{"formula": "rhombohedral GaF3", "xc": "DFT-r2SCAN", "mean on site force constant (Ga) [N/m]": 362, "mean on site force constant (F) [N/m]": 156}
{"formula": "MoFeP", "sg": "Pnma", "xc": "DFT-r2SCAN", "magnetic moment [μB/atom]": 0.0}
{"formula": "La3Rh2", "sg": "R-3", "case": "point defect Hf_{La} (4-fold site), 1/18 substitution", "xc": "SevenNet-l3i5 (machine-learned potential)", "substitution energy [eV]": 0.5}
{"formula": "Fr2MnI5", "sg": "I4mm", "xc": "r²SCAN+U+rVV10", "formation energy [eV/atom]": -1.2}
{"formula": "LaBiO3", "sg": "Pnma", "xc": "DFT-r2SCAN", "nearest neighbours (Bi–O) [Å]": 2.12, "nearest neighbours (La–O) [Å]": 2.42}
{"formula": "ordered Ba1.5Sr0.5Pt", "sg": "C2/m", "xc": "r²SCAN+rVV10", "states at the Fermi level per eV per atom of its element (Ba 5d)": 0.44, "states at the Fermi level per eV per atom of its element (Sr 4d)": 0.28, "states at the Fermi level per eV per atom of its element (Pt 5d)": 0.034}
{"formula": "LaAg2", "sg": "Cmcm", "xc": "DFT-r2SCAN", "permittivity at 633 nm (ε1)": -6.0, "permittivity at 633 nm (ε2)": 17}
{"formula": "Ti2Mo5", "sg": "C2/m", "xc": "EAM (force field)", "volume [Å³/atom]": 16}